Computed values

Calculations on amorphous Zn69Ga19Sn12 oxide with r2SCAN+rVV10 (remark: a learned potential made the glass) yield a vibrational entropy at 300 K of 2.67 k_B per atom and a zero-point energy of 61.8 meV/atom. With PBEsol+DMFT, we obtain for Y4PdAu2Zn in R-3m (+1% uniaxial strain along [11-20]) an electronic heat capacity coefficient γ of 9.664 mJ/(mol K²). With PBEsol+DMFT, we obtain for intermetallic Sc4PdPt2Ga in R-3m (-1.5% uniaxial strain along [0001]) an electronic heat capacity coefficient γ of 11.504 mJ/(mol K²). With DFT (r2SCAN), we obtain for intermetallic MgCuBi in P6_3mc an energy above hull of 108 meV/atom, a cohesive energy of 2.70 eV/atom, a states at Fermi level of 0.18 per eV per atom, an unenhanced Sommerfeld coefficient of 1.26 mJ/(mol K²), a density of 7.69 g/cm³ and a formation energy with spin-orbit coupling of -0.044 eV/atom. Calculations on amorphous Si0.15As0.21Te0.64 with r2SCAN+rVV10 (remark: a learned potential made the glass) yield a vibrational entropy at 300 K of 5.35 k_B per atom and a zero-point energy of 25.3 meV/atom. With PBEsol+DMFT, we obtain for TaNbB3 (tantalum niobium boride) in Amm2 (1 + 1 superlattice) an electronic heat capacity coefficient γ of 3.190 mJ/(mol K²). With r2SCAN+rVV10, we obtain for K3AgU2S6 (potassium silver uranium sulfide) in C2/m an energy above hull of 23 meV/atom, a cohesive energy of 4.58 eV/atom, a states at Fermi level of 0.15 per eV per atom, an unenhanced Sommerfeld coefficient of 4.2 mJ/(mol K²), a density of 4.84 g/cm³ and a formation energy with spin-orbit coupling of -1.546 eV/atom. Calculations on intermetallic Ta4Nb4Pd in I4/mmm with DFT (r2SCAN) yield an energy above hull of 0.0 meV/atom, a cohesive energy of 6.96 eV/atom, a states at Fermi level of 0.75 per eV per atom, an unenhanced Sommerfeld coefficient of 15.93 mJ/(mol K²), a density of 12.59 g/cm³ and a formation energy with spin-orbit coupling of -0.111 eV/atom.